Calculated properties

calcium rhodium silicide (CaRhSi3) (I4mm), using the CaRhGe3 cell parameters by r2SCAN → product of resistivity and electron mean free path along the c direction 14.06 10⁻¹⁶ Ω m²
GaZn5 (P-6m2) by r2SCAN → product of resistivity and electron mean free path along the c direction 9.778 10⁻¹⁶ Ω m²
BaAu2Cu3 (P6/mmm) by r2SCAN → product of resistivity and electron mean free path along the c direction 8.062 10⁻¹⁶ Ω m²
CaZr2Ag2 (I4/mmm) by r2SCAN → product of resistivity and electron mean free path along the c direction 17.05 10⁻¹⁶ Ω m²
Ti4RhCu intermetallic (P4/mmm) by PBEsol → product of resistivity and electron mean free path along the c direction 32.52 10⁻¹⁶ Ω m², Poisson's ratio (Voigt–Reuss–Hill average) 0.301, longitudinal sound velocity vl (polycrystalline) 6.104 km/s, isotropic aggregate VS 3.259 km/s, Debye temperature derived from elastic moduli 440.1 K
Mg2WPt3 (P4/mmm) by r2SCAN → product of resistivity and electron mean free path along the c direction 18.24 10⁻¹⁶ Ω m²
Ca2PSiSn2 (P4mm) by r2SCAN → product of resistivity and electron mean free path along the c direction 56.47 10⁻¹⁶ Ω m²